First-principles data

r2SCAN predicts that the (11-22) surface of ZrMo3O8 (P3m1) (remark: perhaps lowered by a distortion) has a specific surface energy of 1.59 J m-2.
r2SCAN predicts that the (111) face of Hf4N (Pm-3m, cubic) (outermost layer half a layer of N, subsurface 4 Hf) has a specific surface energy of 2.04 J m-2.
PBEsol gives the (010) surface of Sc5GaN6 (C2/m) (9.4 Å film) a specific surface energy of 2.70 J m-2.
r2SCAN gives the (210) face of PtCrSbO6 (P42nm, tetragonal) (remark: may be polar) a specific surface energy of 1.56 J m-2.
r2SCAN+rVV10 predicts that the (110) face of C8H24Cl4N2Pb (Cmc21, orthorhombic) (outermost layer half a layer of H, subsurface H (out of 3 H), H (out of H2Cl), C, C (out of CCl), half a layer of H, H, half a layer of H, half a layer of H, C, Cl (out of CCl), C, H, HCl (out of H2Cl), 2 H (out of 3 H), half a layer of H and Pb) has a specific surface energy of 0.15 J m-2.
r2SCAN predicts that the (100) face of ScAuGe (F-43m, cubic) has a specific surface energy of 1.30 J m-2.
LDA predicts that the (010) surface of GeSiN2O (Cc) (5.6 Å film) (remark: doubtful: it includes the strain energy of another functional's geometry) has a specific surface energy of 2.07 J m-2.
r2SCAN predicts that the (110) face of NaS2 (I-42d, tetragonal) (outermost layer S, subsurface 2 S) has a specific surface energy of 0.32 J m-2.
r2SCAN gives the (01-15) face of 3R delafossite YCuO2 (outermost layer half a layer of YO2, subsurface Cu) a specific surface energy of 1.18 J m-2.
r2SCAN+rVV10 predicts that the (105) face of Ta2Mo (I4/mmm, tetragonal) has a specific surface energy of 3.27 J m-2.
MACE-MPA-0 (machine-learned potential) predicts that the (11-20) face of Mo2AlC (R3m, rhombohedral) (4.5 Å thick layer) has a specific surface energy of 2.45 J m-2.
PBEsol predicts that the (100) surface of Mg2ZrRh (I4/mmm) (4.3 Å film) has a specific surface energy of 1.28 J m-2.
r2SCAN predicts that the (0001) surface of TlAgO2 (R-3m) (ending in half a plane of Ag over O) has a specific surface energy of 1.06 J m-2.
r2SCAN+rVV10 gives the (010) face of C8H10K2N2Zn (C2/c, monoclinic) (outermost layer 2 H, subsurface half a layer of H and 2 C) a specific surface energy of 0.17 J m-2.
r2SCAN gives the (001) face of AgCu3I4 (I-42m, tetragonal) a specific surface energy of 0.16 J m-2.
r2SCAN+rVV10 predicts that the (11-2) face of Cu2CdSiTe3S (Cm, monoclinic) has a specific surface energy of 0.53 J m-2.
LDA predicts that the (10-10) face of Fe7GaAl4 (P-3m1, trigonal) (7.0 Å thick layer) (remark: doubtful: it includes the strain energy of another functional's geometry) has a specific surface energy of 2.57 J m-2.
r2SCAN gives the (140) face of ZnBeSe2 (Pmc21, orthorhombic) a specific surface energy of 0.38 J m-2.
r2SCAN gives the (11-20) face of Mn2Ge (P63/mmc, hexagonal) (outermost layer Mn2Ge, subsurface Mn2Ge) a specific surface energy of 1.09 J m-2.
r2SCAN gives the (114) surface of RbReO4 (I41/a) a specific surface energy of 0.21 J m-2.
MS-PBEl predicts that the (100) face of MoP2 (Cmc21, orthorhombic) (4.7 Å thick layer) (remark: doubtful: it includes the strain energy of another functional's geometry) has a specific surface energy of 2.30 J m-2.
PET-OMat-S (machine-learned potential) gives the (10-10) face of CoCuSn2 (P-3m1, trigonal) (10.3 Å thick layer) a specific surface energy of 0.93 J m-2.
r2SCAN+rVV10 predicts that the (10-14) face of CsNdTe2 (R-3m, rhombohedral) (outermost layer Te, subsurface CsNd) has a specific surface energy of 0.36 J m-2.
r2SCAN gives the (102) face of FeRh2Cd (P4/mmm, tetragonal) a specific surface energy of 1.83 J m-2.